crystal, theory, freeze-out temperature [K]
Mg-doped GaP (4×10¹³ cm⁻³) under +0.42% strain, "effective-mass theory with HSE06 parameters and dopant level, in ionisation statistics", 58.1